Simulation summary

Ba2TlNbO6 [Fm-3m]
functional: DFT (r2SCAN)
volume of the unit cell (40 atoms): 600.2 Å³

Li6Ni2O7 [P-1]
functional: r2SCAN+U
unit cell volume: 125.5 Å³
number of formula units Z: 1
volume per atom: 8.370 Å³